DFT results

monoclinic FeY2C2(001) surface (C2/m, monoclinic), film thickness 22.5 Å
functional: HSE06 hybrid DFT
calculated electronic band gap: 0.00 eV

half-Heusler BiNiSc (F-43m, cubic)
functional: r2SCAN meta-GGA
phonon band center: 161 cm^-1
Debye temp. (from avg. phonon frequency): 309 K
maximum phonon gap width Δω_max: 44 cm^-1
vibrational zero-point energy: 29.9 meV/atom
heat capacity per unit mass at constant volume and 298 K: 0.226 J/g·K

tetragonal Cu2Y3 (P4/mbm, tetragonal)
functional: r2SCAN+rVV10
cell volume per atom: 23.2 Å3/atom

orthorhombic SnZnAgSc (Pmmm, orthorhombic)
functional: r2SCAN meta-GGA
elastic tensor component C11: 135 GPa
elastic tensor component C12: 71.8 GPa
elastic tensor component C13: 60.5 GPa
elastic tensor component C22: 134 GPa
elastic tensor component C23: 55.9 GPa
elastic tensor component C33: 110 GPa